Task: estimate the LDA result for ordered In₀.₅Al₂.₅N₂P (P3m1).
Answer: density of states within about 0.4 eV of the Fermi level 0.121 states/eV per atom

Q: What does TASK give for TaNbPt (Fmmm)?
A: The density of states within about 0.4 eV of the Fermi level is 0.709 states/eV per atom.

Q: What does r2SCAN give for InBi (F-43m)?
A: The density of states within about 0.4 eV of the Fermi level is 0.087 states/eV per atom and the highest zone-centre vibration of the computed cell is 144.0 cm⁻¹.

Q: What does HISS give for Au substituting for Ti in Ti2ZnN (P63/mmc) (25% Au)?
A: The density of states within about 0.4 eV of the Fermi level is 0.222 states/eV per atom.

Task: estimate the PBEsol result for La2MnIr3Si4 (C222).
Answer: density of states within about 0.4 eV of the Fermi level 0.692 states/eV per atom, spin polarisation near the Fermi level -14.36 % and largest spin moment on one atom 2.254 μB

Task: estimate the LDA result for ordered MoAs₀.₅P₀.₅ (Pmm2).
Answer: density of states within about 0.4 eV of the Fermi level 0.459 states/eV per atom

Task: estimate the PBEsol result for Mo₁₀Si₆C (P3̄1m).
Answer: density of states within about 0.4 eV of the Fermi level 0.780 states/eV per atom

Q: What does LDA give for AuAg₂Zn (C2/m)?
A: The density of states within about 0.4 eV of the Fermi level is 0.274 states/eV per atom.

Task: estimate the r2SCAN result for neutral copper on the arsenic site (Cu_As) (next to 3 Ni) in Sr₂NiCuAs₂ (P6̄m2) (24-atom cell) (remark: doubtful).
Answer: density of states within about 0.4 eV of the Fermi level 0.385 states/eV per atom

Task: estimate the r2SCAN+SOC result for neutral nitrogen at an interstitial site (Nᵢ) in Y₂Pt₈P (Cm) (33-atom cell).
Answer: density of states within about 0.4 eV of the Fermi level 0.428 states/eV per atom

Q: What does rev-vdW-DF2 give for a neutral vacancy on the tungsten sublattice (v_W) (site 2 of 4) in TiVW₄N₆ (Pm) (24-atom cell)?
A: The density of states within about 0.4 eV of the Fermi level is 0.210 states/eV per atom.

Task: estimate the r2SCAN+rVV10 result for Ni₆Al₅Si (Cmmm).
Answer: density of states within about 0.4 eV of the Fermi level 0.375 states/eV per atom

Task: estimate the HSE06 result for substitutional mercury on the gallium site (Hg_Ga) in L12 Fe₃Ga (25% Hg) (remark: doubtful: the run may have ended in a false, metastable or unconverged electronic or spin state).
Answer: density of states within about 0.4 eV of the Fermi level 0.545 states/eV per atom and spin polarisation near the Fermi level -61.93 %

Task: estimate the rMS-RPBEl result for Sc₁₀Ga₃As₃ (P6̄2m).
Answer: density of states within about 0.4 eV of the Fermi level 0.667 states/eV per atom

Q: What does r2SCAN+D3(BJ) give for substitutional nitrogen on the carbon site (N_C) (next to 3 V and 3 Zr) in Zr₃V₂C₅ (C2/m) (1 in 15)?
A: The density of states within about 0.4 eV of the Fermi level is 0.359 states/eV per atom.

Task: estimate the HSE06 result for Sc₂SbTe (R3m).
Answer: density of states within about 0.4 eV of the Fermi level 0.463 states/eV per atom

Q: What does r2SCAN-L give for B substituting for N in Ti4SnSiN2 (P-6m2) (1 in 8)?
A: The density of states within about 0.4 eV of the Fermi level is 0.556 states/eV per atom.

Q: What does HSE06 give for a neutral Ca interstitial in CaMgCu (Pbcm) (24-atom cell)?
A: The density of states within about 0.4 eV of the Fermi level is 0.423 states/eV per atom.

Task: estimate the PBEsol result for substitutional titanium on the cobalt site (Ti_Co) in Heusler Co₂MnGa (1 in 16).
Answer: density of states within about 0.4 eV of the Fermi level 0.691 states/eV per atom, spin polarisation near the Fermi level 42.36 %, net spin moment of the cell 33.23 μB and largest spin moment on one atom 2.683 μB

Q: What does mBEEF give for Ti₂AsPSe₈ (C2/m)?
A: The density of states within about 0.4 eV of the Fermi level is 0.338 states/eV per atom.

Task: estimate the WC result for CoGa₂ (Fm3̄m).
Answer: density of states within about 0.4 eV of the Fermi level 0.617 states/eV per atom

Task: estimate the HISS result for W₂FePt₉ (P4/mmm).
Answer: density of states within about 0.4 eV of the Fermi level 0.459 states/eV per atom, spin polarisation near the Fermi level -74.88 % and largest spin moment on one atom 3.680 μB

Task: estimate the mBEEF result for Pt₂Ni₁₂Ge₇ (P6̄).
Answer: density of states within about 0.4 eV of the Fermi level 0.441 states/eV per atom

Q: What does r2SCAN-L give for Nb14RuPt (Cmmm)?
A: The density of states within about 0.4 eV of the Fermi level is 0.975 states/eV per atom.